First-principles data

Within DFT (r2SCAN), the In6O12Te (10-11) surface (R-3, rhombohedral) (outermost layer InO2, subsurface In) is found to have an occupied surface-state energy relative to the VBM of 0.83 eV and an azimuthally averaged tensile surface stress of -0.9 N/m.
A (011) slab of thallium copper hafnium selenide TlCuHfSe3 (Cmcm, orthorhombic) (outermost layer Cu, subsurface Se) was studied in DFT (r2SCAN), where its occupied surface-state energy relative to the VBM equals 0.13 eV and its azimuthally averaged tensile surface stress equals 0.2 N/m.
Within DFT (r2SCAN), the Ge (001) surface (P43212, tetragonal) (outermost layer Ge, subsurface Ge) is found to have an occupied surface-state energy relative to the VBM of 0.31 eV, a surface LUMO depth below the bulk conduction band minimum of 0.11 eV and an azimuthally averaged tensile surface stress of 0.8 N/m.
A (001) slab of magnesium manganese selenide MgMnSe2 (P-4m2, tetragonal) (outermost layer a half layer of Mg, subsurface Se) was studied in r²SCAN+rVV10, where its occupied surface-state energy relative to the VBM equals 0.95 eV and its azimuthally averaged tensile surface stress equals -1.1 N/m.
Within DFT (r2SCAN), the Al2Ge2O7 (110) surface (C2/c, monoclinic) (outermost layer a half layer of Ge2O2, subsurface O) is found to have an occupied surface-state energy relative to the VBM of 0.13 eV, a surface LUMO depth below the bulk conduction band minimum of 0.36 eV and an azimuthally averaged tensile surface stress of 1.5 N/m.
Within r²SCAN+U, the CoO6SnTe (10-12) surface (P-31c, trigonal) (outermost layer 2 O, subsurface O) is found to have an occupied surface-state energy relative to the VBM of 0.71 eV, a surface LUMO depth below the bulk conduction band minimum of 0.16 eV and an azimuthally averaged tensile surface stress of 1.6 N/m.
the Ge2MgMnO6 (001) surface (C2/c, monoclinic) (outermost layer 2 O, subsurface O) was studied in r²SCAN+U, where its occupied surface-state energy relative to the VBM equals 0.38 eV and its azimuthally averaged tensile surface stress equals 1.7 N/m.
the cubic OSZr (210) surface (outermost layer O, subsurface O and S) was studied in DFT (r2SCAN), where its occupied surface-state energy relative to the VBM equals 0.37 eV and its azimuthally averaged tensile surface stress equals 1.6 N/m.
Within DFT (r2SCAN), the (001) surface of Ca2V2O7 (P-1) (ending in O over O and CaO) is found to have an occupied surface-state energy relative to the VBM of 0.22 eV and an azimuthally averaged tensile surface stress of 0.4 N/m.
the C8N8Ni2W (211) surface (I4/mcm, tetragonal) (outermost layer C, subsurface N, C and C) was studied in DFT (r2SCAN), where its occupied surface-state energy relative to the VBM equals 0.20 eV, its surface LUMO depth below the bulk conduction band minimum equals 0.83 eV and its azimuthally averaged tensile surface stress equals 0.6 N/m.
the triclinic GdKMo2O8 (01-1) surface (outermost layer O, subsurface O and 2 O) was studied in DFT (r2SCAN), where its occupied surface-state energy relative to the VBM equals 0.16 eV and its azimuthally averaged tensile surface stress equals 0.5 N/m.
Within r²SCAN+rVV10, a (011) slab of strontium lanthanum silver telluride SrLaAgTe3 (Cmcm, orthorhombic) (outermost layer Ag, subsurface Te) is found to have an occupied surface-state energy relative to the VBM of 0.48 eV and an azimuthally averaged tensile surface stress of 0.4 N/m.
The (112) surface of SrGa2(P2O7)2 (P-1) (ending in O over half a plane of O and O) was studied in DFT (r2SCAN), where its occupied surface-state energy relative to the VBM equals 1.15 eV, its surface LUMO depth below the bulk conduction band minimum equals 0.43 eV and its azimuthally averaged tensile surface stress equals 1.7 N/m.
the Ba2F2S3Sn (111) surface (Pnma, orthorhombic) (outermost layer 2 S, subsurface a half layer of Sn, a half layer of S and Sn) was studied in DFT (r2SCAN), where its occupied surface-state energy relative to the VBM equals 0.84 eV, its surface LUMO depth below the bulk conduction band minimum equals 0.37 eV and its azimuthally averaged tensile surface stress equals 0.4 N/m.
Within r²SCAN+U, the Ba2La2NiO12Te2 (01-12) surface (R-3, rhombohedral) (outermost layer LaO, subsurface O) is found to have an occupied surface-state energy relative to the VBM of 0.63 eV, a surface LUMO depth below the bulk conduction band minimum of 0.30 eV and an azimuthally averaged tensile surface stress of 0.4 N/m.
A (210) slab of barium gallium aluminum selenide BaGaAlSe4 (P4/nbm, tetragonal) (outermost layer BaSe (out of BaGaAlSe2), subsurface Se, GaAlSe (out of BaGaAlSe2) and Se) was studied in r²SCAN+rVV10, where its occupied surface-state energy relative to the VBM equals 0.10 eV and its azimuthally averaged tensile surface stress equals 0.1 N/m.